Calculated properties

- MgAs4 (P41212), As vacancy, site 8b at 0.02 0.9 0.13, in the growth that favours it most: r²SCAN with HSE06 band edges (remark: further charges may be stable) formation energy at the VBM for charge state +1 0.61 eV, formation energy at the VBM for charge state 0 1.48 eV, formation energy at the VBM for charge state -1 2.33 eV
- Ba3Sn2 (P43212), Ge on Sn's site, in the growth that favours it most: r²SCAN with HSE06 band edges formation energy at the VBM for charge state 0 0.25 eV
- magnesium mercury zinc selenide MgHgZn2Se4 (I-42m, no. 121), mercury vacancy defect, in the growth environment that most promotes this defect: r²SCAN+rVV10 with HSE06 band edges (remark: further charges may be stable) formation energy at the VBM for charge state +2 1.62 eV, formation energy at the VBM for charge state 0 2.33 eV, formation energy at the VBM for charge state -1 2.53 eV, formation energy at the VBM for charge state -2 3.57 eV
- Bi4Se3S3 (Pmc21), Pm on Bi's site, site 2b at 0.5 0.42 0.97, in the growth that favours it most: r²SCAN+rVV10 with HSE06 band edges formation energy at the VBM for charge state +2 0.50 eV, formation energy at the VBM for charge state 0 0.27 eV
- CdZn3Te4 (P-43m), interstitial Te, in the growth that favours it most: r²SCAN+rVV10 with HSE06 band edges formation energy at the VBM for charge state +2 1.64 eV, formation energy at the VBM for charge state +1 1.92 eV, formation energy at the VBM for charge state 0 2.32 eV, formation energy at the VBM for charge state -1 4.52 eV, formation energy at the VBM for charge state -2 6.66 eV
- LaAs2P3 (P2_1/m, no. 11), nitrogen-for-phosphorus substitution, 2e site at (0.28, 0.25, 0.93), most favorable growth conditions for the defect: r²SCAN with HSE06 band edges formation energy at the VBM for charge state 0 1.38 eV, formation energy at the VBM for charge state -1 1.79 eV, formation energy at the VBM for charge state -2 2.19 eV
- lithium titanium oxide Li2Ti6O13 (C2/m, no. 12), nitrogen-for-oxygen substitution, 4i site, fractional coordinates 0.3, 0, 0.57, growth regime where this defect forms most readily: r²SCAN with HSE06 band edges (remark: further charges may be stable) formation energy at the VBM for charge state +3 -2.85 eV, formation energy at the VBM for charge state +2 -1.02 eV, formation energy at the VBM for charge state +1 0.86 eV, formation energy at the VBM for charge state 0 2.74 eV, formation energy at the VBM for charge state -1 4.38 eV
- zinc gallium aluminum selenide Zn3GaAlSe6 (R3, no. 146), silicon-for-gallium substitution, in the growth environment that most promotes this defect: r²SCAN with HSE06 band edges formation energy at the VBM for charge state +1 -0.62 eV, formation energy at the VBM for charge state -1 3.73 eV
- CdGeN2 (I-42d, no. 122), native nitrogen interstitial, μ_i fixed by the host's decomposition phases: r²SCAN with HSE06 band edges (remark: further charges may be stable) formation energy at the VBM for charge state +1 2.35 eV, formation energy at the VBM for charge state 0 4.20 eV, formation energy at the VBM for charge state -1 6.93 eV
- Ag2B2SeS3 (C2), Ag vacancy, in the growth that favours it most: r²SCAN with HSE06 band edges formation energy at the VBM for charge state 0 0.64 eV, formation energy at the VBM for charge state -1 0.82 eV